PBE predicts that Bi2DyO4Cl in P4/mmm, #123 has a unit cell volume (Z = 1) of 138.6 Å³ and a volume per atom of 17.32 Å³.
r2SCAN+rVV10 predicts that Ca4Sb2Te in I-42d, #122 has a cell volume of 840.6 Å³, a number of formula units Z of 4 and a volume per atom of 30.02 Å³.
r2SCAN+rVV10 predicts that La4Sb3 in I-43d has a conventional cell volume (Z = 4) of 906.1 Å³.
OFR2 gives GaAuSSe in I2_12_12_1, #24 a cell volume V of 357.2 Å³, a number of formula units Z of 4 and a volume per atom of 22.33 Å³.
vdW-DF-cx predicts that In3Zn3Co3Zr2Hf in Imm2, #44 has a unit cell volume of 380.7 Å³ and a number of formula units Z of 2.
rev-vdW-DF2 gives SbOI in P4/nmm, #129 a unit cell volume of 139.3 Å³ and a number of formula units Z of 2.
PBEsol predicts that rock-salt SnTe in Fm-3m, #225 has a unit-cell volume of 246.6 Å³, a number of formula units Z of 4 and a volume per atom of 30.83 Å³.
PET-OMat-S (machine-learned potential) predicts that PbHg2STe2 in Imm2 has a cell volume of 440.8 Å³, a number of atoms in the cell of 12 and a volume per atom of 36.73 Å³.
GAM predicts that NbPb2CGe2 in I-4m2 has a unit cell volume (12 atoms) of 300.2 Å³ and a volume per atom of 25.02 Å³.
r2SCAN gives Zn2Cu4Ca in I4/mmm, #139 a unit cell volume (14 atoms) of 204.2 Å³.
r2SCAN predicts that RhGaCa2O6 in P2_1/c, #14 has a unit cell volume (Z = 2) of 222.0 Å³ and a volume per atom of 11.10 Å³.
r2SCAN+U predicts that HoCr2O5 in Cmcm has a unit-cell volume of 392.0 Å³, a number of atoms in the cell of 32 and a volume per atom of 12.25 Å³.
PBEsol gives TiZnAgCuS4 in I-4, #82 a cell volume V of 313.8 Å³, a number of formula units Z of 2 and a volume per atom of 19.61 Å³.
r2SCAN predicts that Tl2RaGePo4 in P-42_1c, #114 has a volume of the conventional unit cell of 619.7 Å³, a number of formula units Z of 2 and a volume per atom of 38.73 Å³.
GFN1-xTB (tight binding) gives MoW2S5Te in P3m1, #156 (remark: doubtful: it relaxed to a cell whose proportions differ from the given one's by over 8%) a unit-cell volume (Z = 1) of 156.8 Å³.
r2SCAN+rVV10 gives Bi2GeS4 in R-3m a conventional cell volume (hexagonal axes) of 509.7 Å³, a number of formula units Z of 3 and a volume per atom of 24.27 Å³.
PBEsol gives Ca2HfIr3 in P63/mmc a cell volume V (Z = 2) of 225.5 Å³ and a volume per atom of 18.80 Å³.
PBE gives InGaN2 in R-3m, #166 a conventional cell volume (hexagonal axes) of 136.7 Å³ and a number of formula units Z of 3.
SevenNet-l3i5 (machine-learned potential) predicts that Ni2Co4Al3 in P-3m1 has a cell volume of 104.9 Å³, a number of formula units Z of 1 and a volume per atom of 11.66 Å³.
HSE06+D3(BJ) predicts that Ga2I3Br in C2, #5 has a unit-cell volume of 449.0 Å³ and a number of atoms in the cell of 12.
PBEsol gives orthorhombic BaI2 a conventional cell volume (12 atoms) of 484.4 Å³.
r2SCAN+rVV10 predicts that NaGaTe2 in Fdd2 has a conventional cell volume of 1002 Å³, a number of formula units Z of 8 and a volume per atom of 31.30 Å³.
r2SCAN+rVV10 gives Cu4KAs2 in R-3m, #166 a unit cell volume (hexagonal axes, Z = 3) of 367.5 Å³.
MACE-MPA-0 (machine-learned potential) gives GeSnO4 in P2_1/c, #14 a volume of the conventional unit cell of 133.1 Å³ and a number of atoms in the cell of 12.